Simulation summary

ZnRh₉Mg₂ (space group P4/mmm, tetragonal) | r2SCAN | distance to the convex hull 85 meV atom⁻¹ | E_coh 4.66 eV atom⁻¹ | electronic density of states at the Fermi level N(EF) 1.11 per eV per atom | bare linear specific-heat coefficient γb 31.3 mJ/(mol K²) | mass density 10.27 g/cm^3
Ga₃ZnNi₄ (space group P4/mmm, tetragonal) | r2SCAN | distance to the convex hull 23 meV atom⁻¹ | E_coh 3.92 eV atom⁻¹ | electronic density of states at the Fermi level N(EF) 0.47 per eV per atom | bare linear specific-heat coefficient γb 8.88 mJ/(mol K²) | mass density 8.93 g/cm^3
Sc₄Y₃ (space group Immm, orthorhombic) | r2SCAN | distance to the convex hull 98 meV atom⁻¹ | E_coh 3.97 eV atom⁻¹ | electronic density of states at the Fermi level N(EF) 1.09 per eV per atom | bare linear specific-heat coefficient γb 17.92 mJ/(mol K²) | mass density 3.70 g/cm^3
InMg₃Sc (space group R3m, rhombohedral) | r2SCAN | distance to the convex hull 106 meV atom⁻¹ | E_coh 2.45 eV atom⁻¹ | electronic density of states at the Fermi level N(EF) 0.67 per eV per atom | bare linear specific-heat coefficient γb 7.90 mJ/(mol K²) | mass density 3.43 g/cm^3
FeB-type NiY | r²SCAN+DMFT at 600 K with a fixed double counting | magnetic-ion share of the DMFT DOS at the gap edge where that share is smaller (0 if gapless or if a wide band sets the gap) 0.00 % | electronic heat capacity coefficient by DMFT 3.94 mJ/(mol K²)
V₃Ta₂P₂ (space group C2/m, monoclinic) | r2SCAN | distance to the convex hull 74 meV atom⁻¹ | E_coh 6.00 eV atom⁻¹ | electronic density of states at the Fermi level N(EF) 0.74 per eV per atom | bare linear specific-heat coefficient γb 12.18 mJ/(mol K²) | mass density 9.80 g/cm^3 | formation energy per atom including spin-orbit coupling -0.759 eV atom⁻¹
Ba₈As₅Te (space group I4̄, tetragonal) | r²SCAN+rVV10 | distance to the convex hull 1 meV atom⁻¹ | E_coh 4.01 eV atom⁻¹ | electronic density of states at the Fermi level N(EF) 0.84 per eV per atom | bare linear specific-heat coefficient γb 27.6 mJ/(mol K²) | mass density 5.31 g/cm^3 | formation energy per atom including spin-orbit coupling -1.470 eV atom⁻¹
Hf2VS6 (space group R-3), +3% biaxial strain in the (0001) plane | PBEsol+DMFT | Sommerfeld coefficient γ 56.268 mJ/(mol K²)
VNb₅ (space group C2/m, monoclinic) | PBEsol+DMFT | Sommerfeld coefficient γ 25.914 mJ/(mol K²)
FeIr (space group R-3m) | r2SCAN | distance to the convex hull 80 meV atom⁻¹ | E_coh 6.02 eV atom⁻¹ | electronic density of states at the Fermi level N(EF) 0.72 per eV per atom | bare linear specific-heat coefficient γb 3.40 mJ/(mol K²) | mass density 15.48 g/cm^3 | formation energy per atom including spin-orbit coupling -0.124 eV atom⁻¹
TaCu₃Te₃S (space group R3m, rhombohedral) | r²SCAN+rVV10 | vib. entropy (50 K) 43.2 J/(mol K) | vib. entropy (100 K) 116.0 J/(mol K) | vib. entropy (200 K) 226.4 J/(mol K) | vib. entropy (298 K) 300.0 J/(mol K) | vib. entropy (600 K) 436.0 J/(mol K) | vib. entropy (1000 K) 536.8 J/(mol K)
Ni₃Co (space group C2/m, monoclinic) | PBEsol+DMFT | Sommerfeld coefficient γ 66.32 mJ/(mol K²)
SnPdCu₂ (space group Pmmn, orthorhombic) | r2SCAN | distance to the convex hull 75 meV atom⁻¹ | E_coh 3.96 eV atom⁻¹ | electronic density of states at the Fermi level N(EF) 0.35 per eV per atom | bare linear specific-heat coefficient γb 3.24 mJ/(mol K²) | mass density 9.95 g/cm^3 | formation energy per atom including spin-orbit coupling -0.173 eV atom⁻¹
chromium disilicide (CrSi2) (space group Fddd, orthorhombic) | PBEsol+DMFT | Sommerfeld coefficient γ 0.282 mJ/(mol K²)
Co2NiCu3Sn2 (space group Pm), -1% uniaxial strain along [001] | PBEsol+DMFT | Sommerfeld coefficient γ 28.400 mJ/(mol K²)
CuPrO₃ (space group R3̄c, rhombohedral), +1.12% shear, axes [112̄0] and [0001] | PBEsol+DMFT | Sommerfeld coefficient γ 4.185 mJ/(mol K²)